Al2BiSbO8 in Immm; MS1; unit cell volume 259.8 Å³; number of formula units Z 2
Y2NiSnSe6 in C2/m; r2SCAN+rVV10; unit cell volume 450.2 Å³; number of formula units Z 2